MgRh2PdC (space group P4/mmm) was studied in DFT-r2SCAN, where its average Bader volume of Mg equals 5.7 Å³, its average Bader volume of Rh equals 18.1 Å³, its average Bader volume of Pd equals 18.0 Å³ and its average Bader volume of C equals 7.2 Å³.

K2UO4 (space group I4/mmm) was studied in DFT-r2SCAN, where its main component Vzz of the EFG tensor at K equals -1.44 ×10²¹ V/m², its K quadrupolar asymmetry parameter ηQ equals 0.00, its size of the K NMR quadrupolar coupling CQ equals 2.10 MHz, its highest NQR transition frequency for K equals 1.05 MHz, its main component Vzz of the EFG tensor at U equals 39.7 ×10²¹ V/m² and its U quadrupolar asymmetry parameter ηQ equals 0.00.

Within DFT-PBEsol, ordered In0.2Al0.8P (space group Cm, no. 8) is found to have a longitudinal wave velocity of the polycrystalline aggregate of 6.886 km s⁻¹, a transverse elastic wave velocity in the polycrystal of 3.806 km s⁻¹ and a Debye characteristic temperature from elastic data of 455.3 K.

C25H20Cl4O8S4Si (space group I-4, no. 82) was studied in r2SCAN + spin-orbit coupling, where its valence-band spin splitting equals 1 meV and its conduction-band spin splitting equals 0.00 meV.